Ba2YAlSe5 [P-1], K on Ba's site, site 2i at 0.13 0.48 0.29, in the growth that favours it most by r2SCAN+rVV10 with HSE06 band edges (remark: further charges may be stable) => formation energy at the VBM for charge state 0 0.96 eV, formation energy at the VBM for charge state -1 1.38 eV
K3P6N11 [P4_132, no. 213], H_i, in the growth that favours it most by r2SCAN with HSE06 band edges => formation energy at the VBM for charge state +1 -1.28 eV, formation energy at the VBM for charge state -1 4.74 eV
aluminium tantalate [I4_1md, no. 109], V_Ta, in the growth that favours it most by r2SCAN with HSE06 band edges (remark: further charges may be stable) => formation energy at the VBM for charge state -3 12.52 eV, formation energy at the VBM for charge state -4 14.81 eV, formation energy at the VBM for charge state -5 17.39 eV
ordered Mg0.75Zn0.25O [Pm-3m, no. 221], V_Zn, in the growth that favours it most by r2SCAN with HSE06 band edges (remark: further charges may be stable) => formation energy at the VBM for charge state -1 3.67 eV, formation energy at the VBM for charge state -2 4.65 eV
ordered Ga0.875Al0.125P [F-43m, no. 216], Ga_i, in the growth that favours it most by r2SCAN with HSE06 band edges (remark: further charges may be stable) => formation energy at the VBM for charge state +2 1.66 eV, formation energy at the VBM for charge state +1 2.28 eV, formation energy at the VBM for charge state 0 4.51 eV
Cu2CdSiTe2S2 [Fmm2, no. 42], F_Te, in the growth that favours it most by r2SCAN with HSE06 band edges => formation energy at the VBM for charge state +1 0.68 eV, formation energy at the VBM for charge state -1 2.58 eV
ordered Sn0.75Ge0.25O2 [Immm, no. 71], N_O, site 4h at 0 0.2 0.5, in the growth that favours it most by r2SCAN with HSE06 band edges => formation energy at the VBM for charge state +2 1.33 eV, formation energy at the VBM for charge state 0 2.63 eV, formation energy at the VBM for charge state -1 4.96 eV
Ag10Si4O13 [P-1, no. 2], P_Si, site 2i at 0.07 0.97 0.25, in equilibrium with the phases into which the crystal would decompose by r2SCAN with HSE06 band edges => formation energy at the VBM for charge state +1 -0.53 eV, formation energy at the VBM for charge state 0 1.05 eV
BaCa2MgSi2O8 [P-3, no. 147], V_Mg, in the growth that favours it most by r2SCAN with HSE06 band edges => formation energy at the VBM for charge state +2 3.30 eV, formation energy at the VBM for charge state -1 5.26 eV, formation energy at the VBM for charge state -2 7.01 eV
β-vanadium(V) oxide, H_i, in equilibrium with the phases into which the crystal would decompose by r2SCAN+rVV10 with HSE06 band edges (remark: further charges may be stable) => formation energy at the VBM for charge state +1 -2.06 eV
monoclinic aluminium niobate [C2/m, no. 12], Mg_Al, in the growth that favours it most by r2SCAN with HSE06 band edges (remark: further charges may be stable) => formation energy at the VBM for charge state 0 2.05 eV, formation energy at the VBM for charge state -1 3.49 eV
lithium hexafluorotantalate [R-3, no. 148], Ta_Li, in the growth that favours it most by r2SCAN with HSE06 band edges => formation energy at the VBM for charge state -1 11.33 eV, formation energy at the VBM for charge state -2 20.00 eV
CaAl2Si2-type BaCd2As2, V_Ba, in the growth that favours it most by r2SCAN+rVV10 with HSE06 band edges => formation energy at the VBM for charge state 0 1.59 eV, formation energy at the VBM for charge state -1 1.60 eV, formation energy at the VBM for charge state -2 1.66 eV
yttrium carbodiimide [C2/m, no. 12], O_N, site 4i at 0.01 0 0.24, in equilibrium with the phases into which the crystal would decompose by r2SCAN with HSE06 band edges => formation energy at the VBM for charge state +1 0.27 eV, formation energy at the VBM for charge state 0 3.37 eV, formation energy at the VBM for charge state -1 6.09 eV
SrNb2O4 [Pbcm, no. 57], Cl_O, site 4d at 0.49 0.65 0.25, in the growth that favours it most by r2SCAN with HSE06 band edges (remark: further charges may be stable) => formation energy at the VBM for charge state +1 2.13 eV, formation energy at the VBM for charge state 0 2.65 eV, formation energy at the VBM for charge state -1 3.53 eV
Rb2Li2SiO4 [P-1, no. 2], Mg_Li, site 2i at 0.43 0.19 0.44, in the growth that favours it most by r2SCAN with HSE06 band edges (remark: further charges may be stable) => formation energy at the VBM for charge state +1 -2.71 eV, formation energy at the VBM for charge state -1 8.45 eV